DFT results

DFT (r2SCAN) run on AuGa (space group Pnma, #62) finished: elastic tensor component C44 = 50.7 GPa, elastic tensor component C55 = 45.8 GPa, elastic tensor component C66 = 40.8 GPa
DFT (r2SCAN) run on Lu2W3O12 (space group C2/c, #15) finished: elastic tensor component C46 = 1.1 GPa
DFT (r2SCAN) run on Gd5Y3O12 (space group I212121, #24) finished: elastic tensor component C11 = 211 GPa, elastic tensor component C12 = 110 GPa, elastic tensor component C13 = 109 GPa, elastic tensor component C22 = 212 GPa, elastic tensor component C23 = 110 GPa, elastic tensor component C33 = 212 GPa
DFT (r2SCAN) run on Y2Cu3Zn4 (space group Fmmm, #69) (remark: elastically unstable) finished: elastic tensor component C11 = 137 GPa, elastic tensor component C12 = 72.4 GPa, elastic tensor component C13 = 38.2 GPa, elastic tensor component C22 = 127 GPa, elastic tensor component C23 = 53.8 GPa, elastic tensor component C33 = 178 GPa
DFT (r2SCAN) run on Sr2Pd3ZnGe4 (space group P-4m2, #115) finished: elastic tensor component C11 = 136 GPa, elastic tensor component C12 = 46.7 GPa, elastic tensor component C13 = 73.1 GPa, elastic tensor component C33 = 129 GPa, elastic tensor component C44 = 38.0 GPa, elastic tensor component C66 = 21.2 GPa
DFT (r2SCAN) run on Y3Pd3Al8 (space group C2/m, #12) finished: elastic tensor component C11 = 184 GPa, elastic tensor component C12 = 66.2 GPa, elastic tensor component C13 = 47.0 GPa, elastic tensor component C22 = 187 GPa, elastic tensor component C23 = 76.3 GPa, elastic tensor component C33 = 182 GPa
DFT (r2SCAN) run on Sc6N2S (space group C2/m, #12) finished: elastic tensor component C46 = 27.8 GPa
r²SCAN+U and HSE06 run on FeGa2(PO4)3 (space group C2, #5) finished: elastic tensor component C11 = 56.1 GPa, elastic tensor component C12 = 18.3 GPa, elastic tensor component C13 = 23.6 GPa, elastic tensor component C22 = 59.9 GPa, elastic tensor component C23 = 18.8 GPa, elastic tensor component C33 = 91.8 GPa